{"formula": "GeSbTe", "sg": "No. 156", "case": "temperature: 300, bands: hse06, carriers: electrons, doping: 19", "xc": "AMSET without the carriers' screening of phonons (r2SCAN's bands fitted to HSE06's, with spin-orbit coupling)", "μn at room temperature from AMSET [cm²/Vs]": 1035, "second-best-axis μn at room temperature computed with AMSET [cm²/Vs]": 826, "fraction of electron scattering due to polar phonons in the pure crystal at room temperature [%]": 69, "electron POP scattering rate at room temperature (undoped crystal) [per ps]": 7.7, "electron mobility at n = 10¹⁹ cm⁻³ and 300 K (AMSET) [cm²/Vs]": 872, "electrical conductivity at an electron concentration of 10¹⁹ cm⁻³ and 300 K (AMSET) [S/cm]": 1423}